{"compound": "Ba1 H2 Si1", "space_group": "Pnma, No. 62", "method": "r2SCAN+rVV10", "magnetic moment [μB/formula unit]": 0.00}
{"compound": "Mn5 Pt1 Sn2", "space_group": "P4/mmm, No. 123", "method": "DFT-PBE", "total magnetic moment [μB per formula unit]": 0.00}
{"compound": "Mg1 O9 Ru2 Sr3", "space_group": "P-3m1, No. 164", "method": "DFT-r2SCAN", "total spin moment [μB per formula unit]": 0.00}
{"compound": "Co2 Ni3 Pt1", "space_group": "R-3m, No. 166", "method": "DFT (LDA)", "magnetic moment [μB per formula unit]": 5.54}
{"compound": "Nb1 O6 V2", "space_group": "P1, No. 1", "method": "r2SCAN+U", "magnetic moment per formula unit [μB]": 0.00}
{"compound": "rubidium orthovanadate", "space_group": "P-421c, No. 114", "method": "DFT-r2SCAN", "net moment [μB/formula unit]": 0.00}
{"compound": "Mg2 Zn1", "space_group": "I4/mmm, No. 139", "method": "DFT-r2SCAN", "total magnetic moment [μB per formula unit]": 0.00}
{"compound": "Cs3 N8 O8 Sc8 Zr4", "space_group": "P321, No. 150", "method": "r2SCAN+rVV10", "magnetic moment per formula unit [μB]": 0.00}